Simulation summary

[PBEsol] W₂Ru₂CN [Imm2]: calculated band-gap energy = 0.0 eV
[B3LYP] magnesium antimonide [P3̄m1]: calculated band-gap energy = 1.0 eV; vs experiment: band gap = 0.82 eV (0 K)
[PBEsol] silica [P2₁2₁2₁], +0.5% equibiaxial strain in (001): calculated band-gap energy = 5.5 eV; vs experiment: unstrained SiO2 (hexagonal, P3121): band gap = 8.9 eV (direct)
[HSE06] Rb₄AgBr₅ [I4]: calculated band-gap energy = 4.2 eV
[HSE06] C₁₅H₂₃NO [C2]: calculated band-gap energy = 5.1 eV
[r2SCAN] Fe₃SnGe [R3̄m]: calculated band-gap energy = 0.0 eV
[LDA] B2 cadmium oxide: calculated band-gap energy = 0.0 eV; vs experiment: CdO (Fm-3m): optical gap = 2.5 eV
[HSE06+D3] Sb₂Se₂Te [R3̄m], +1% [0001] uniaxial strain: calculated band-gap energy = 0.9 eV
[BEEF-vdW] Ti₇Te [Fm3̄m], pressurized to 6 GPa: calculated band-gap energy = 0.0 eV
[PBEsol] Ti₅In₄Si [P4/mmm]: calculated band-gap energy = 0.0 eV
[HSE06] PrClF₂ [Pnma] (remark: 4f levels left out): calculated band-gap energy = 6.4 eV
[HISS] Ni₄NbWAl₆ [C2/m], same cell size and shape as Ti₄NbWAl₆: calculated band-gap energy = 0.0 eV
[DD-RSH-CAM with spin-orbit coupling] AlGeTe₃ [R3̄]: calculated band-gap energy = 1.6 eV
[r2SCAN] Ba₂CaAu₃Sn₄ [P4̄m2]: calculated band-gap energy = 0.0 eV
[HSE06] LiScCl4 [P2/m]: calculated band-gap energy = 4.5 eV
[HSE06] NaBiCrMoO8 [I-4]: calculated band-gap energy = 3.0 eV
[r2SCAN] GdNiSb₂ [P4/nmm]: calculated band-gap energy = 0.0 eV
[r²SCAN0] In2MoO6 [I-42m]: calculated band-gap energy = 4.6 eV
[r²SCAN+SOC] iron mononitride [I4/mmm]: calculated band-gap energy = 0.0 eV
[HSE06] Na₃Zn₄F₁₂ [Im3̄]: calculated band-gap energy = 0.0 eV
[r2SCAN] RbHgPdF₆ [C2]: calculated band-gap energy = 1.4 eV
[HSE06] Sr₁₁Ru₄O₂₄ [I4₁/a]: calculated band-gap energy = 1.2 eV
[HSE06] AgZn₂AlS₄ [I4̄2m]: calculated band-gap energy = 3.1 eV
[r²SCAN+rVV10] BeCrO4 [P3121]: calculated band-gap energy = 2.9 eV
[HSEsol] CrSeI [Pmmn], 2D form, 1 monolayer: calculated band-gap energy = 1.0 eV
[HSE06] La₂Hf₂O₅Se₂ [I4/mmm], (101) slab, 4.0 Å thick film: calculated band-gap energy = 3.3 eV
[HISS] chalcopyrite silver indium selenide [I4̄2d]: calculated band-gap energy = 1.3 eV; vs experiment: band gap = 1.18 eV
[HSE06] sodium hexafluoroarsenate [R3̄]: calculated band-gap energy = 8.3 eV
[r2SCAN] barium hexafluorohafnate [R3̄m]: calculated band-gap energy = 7.8 eV
[HSE06] BaPdF6 [R-3]: calculated band-gap energy = 4.5 eV
[HSEsol] Sr₄Sb₂Se [I4/mmm]: calculated band-gap energy = 1.2 eV
[HSE06] Sr₂InSb₂F [P4₂/mcm]: calculated band-gap energy = 1.4 eV